First-principles data

| formula | space group | method | result |
|---|---|---|---|
| cubic Cs2AgGaCl6 | Fm-3m | r2SCAN+rVV10 | average volume of cesium atoms by Bader partitioning 34.7 Å³; average volume of silver atoms by Bader partitioning 18.5 Å³; average volume of gallium atoms by Bader partitioning 9.3 Å³; average volume of chlorine atoms by Bader partitioning 27.8 Å³ |
| orthorhombic YMgZr | Pmmn | r²SCAN | average volume of yttrium atoms by Bader partitioning 22.3 Å³; average volume of magnesium atoms by Bader partitioning 27.6 Å³; average volume of zirconium atoms by Bader partitioning 29.4 Å³ |